Within r²SCAN, magnesium manganese iron carbide (MgMn2FeC) (P4/mmm) is found to have a log moment slope with log volume of 1.14 and a hydrostatic bulk modulus of 98.4 GPa. Ba4Mn3ScO12 (R-3m) was studied in r2SCAN+U, where its log moment slope with log volume equals 0.50 and its hydrostatic bulk modulus equals 124 GPa. Within r²SCAN, intermetallic HfNi2Rh (P4/mmm) is found to have a log moment slope with log volume of 2.26 and a hydrostatic bulk modulus of 206 GPa. Within r²SCAN, ScMn6Ge6 (P6/mmm) is found to have a log moment slope with log volume of 0.98 and a hydrostatic bulk modulus of 139 GPa. intermetallic V2MoCr (R-3m) was studied in r²SCAN, where its log moment slope with log volume equals 9.01 and its hydrostatic bulk modulus equals 144 GPa. Cr2VTe6 (C2/m) was studied in r2SCAN+rVV10, where its log moment slope with log volume equals 0.35 and its hydrostatic bulk modulus equals 34.7 GPa. MnPt9Zn2 (P4/mmm) was studied in r²SCAN, where its log moment slope with log volume equals 0.48 and its hydrostatic bulk modulus equals 232 GPa. NiAs-type CoSb (P63/mmc) was studied in r²SCAN, where its log moment slope with log volume equals 7.27 and its hydrostatic bulk modulus equals 112 GPa. Within r²SCAN, silver manganese titanium sulfide (AgMnTiS4) (Imma) is found to have a log moment slope with log volume of 0.49 and a hydrostatic bulk modulus of 79.1 GPa. intermetallic V4MoCr3 (Pmmm) was studied in r²SCAN, where its log moment slope with log volume equals 5.93 and its hydrostatic bulk modulus equals 138 GPa. Within r²SCAN, cerium platinum boride (CePt2B) (P6222) is found to have a log moment slope with log volume of 0.52 and a hydrostatic bulk modulus of 143 GPa. Within r²SCAN, FePd9Sn2 (P4/mmm) is found to have a log moment slope with log volume of 0.10 and a hydrostatic bulk modulus of 172 GPa.